Calculated properties

## NiPtCuAl3 (space group Pmm2, no. 25)
HSE06 results
calculated bandgap: 0.00 eV

## BeO (space group P4_2/mnm, no. 136), -1% [110] uniaxial strain
HSE06 results
calculated bandgap: 9.21 eV
measured: unstrained BeO (P63mc): band gap 10.6 eV

## wurtzite CdSe, +2.4% [1-100] uniaxial strain
OFR2 results
calculated bandgap: 0.75 eV
measured: unstrained CdSe (P63mc): band gap 1.8 eV (0 K)

## ordered In0.5Al0.5S (space group C2/m, no. 12)
HSE06 results
calculated bandgap: 1.03 eV

## SrAu2SnS4 (space group I222, no. 23)
MVS results
calculated bandgap: 0.99 eV

## La3Ni4Ge2Si2 (space group Immm, no. 71)
r2SCAN results
calculated bandgap: 0.00 eV

## Zr5O2 (space group C2/c)
r2SCAN results
calculated bandgap: 0.00 eV

## SnTe (space group R3m, no. 160)
r2SCAN+rVV10 results
calculated bandgap: 0.24 eV
measured: SnTe (NaCl type, Fm-3m): band gap 0.3 eV

## SrGeV2O8 (space group P-3, no. 147)
LDA+U results
calculated bandgap: 3.32 eV

## HgZnSeTe (space group P3m1), (11-20) surface, 4.3 Å film
HSE06 results
calculated bandgap: 2.69 eV

## SrCaBeP2 (space group Cmc2_1, no. 36)
HSE06 results
calculated bandgap: 1.44 eV

## BaMg2(PO4)2 (space group P-3, no. 147)
r2SCAN0 results
calculated bandgap: 7.73 eV

## HfRe2S3Se2Te (space group Cm, no. 8), -1.6% (001) biaxial strain
optB88-vdW results
calculated bandgap: 0.39 eV

## RbSmO2 (space group R-3m)
GW (G₀W₀@r2SCAN) results
remark: 4f levels left out
calculated bandgap: 5.71 eV

## CuTa4Te4Se4 (space group F-43m, no. 216)
r2SCAN results
calculated bandgap: 0.00 eV

## InGa2Te2Se (space group Cm), -1.5% biaxial strain in the (001) plane
PBEsol+D3(BJ) results
calculated bandgap: 0.98 eV

## V5Ru (space group Cmmm), -1.5% biaxial strain in the (100) plane
r2SCAN results
calculated bandgap: 0.00 eV

## Y2ZnAl (space group P4/mmm, no. 123)
HSE06 results
calculated bandgap: 0.00 eV

## KAg3TiS4 (space group P-43m, no. 215)
HSE06 results
calculated bandgap: 2.49 eV

## ordered Cs0.5Li0.5Br0.5Cl0.5 (space group P4/nmm, no. 129)
HSE06 results
calculated bandgap: 6.21 eV

## LaTlSeTe (space group P-6m2, no. 187), -1.6% (0001) biaxial strain
vdW-DF-C09 results
calculated bandgap: 1.17 eV

## GaPSe2S2 (space group P1)
HSE06 results
calculated bandgap: 2.70 eV

## CsTlCoCl4 (space group P2_1/m, no. 11)
HSE06 results
calculated bandgap: 4.16 eV

## ZnSe (space group Fm-3m)
HSE06 results
calculated bandgap: 0.00 eV
measured: ZnSe (F-43m): band gap 2.82 eV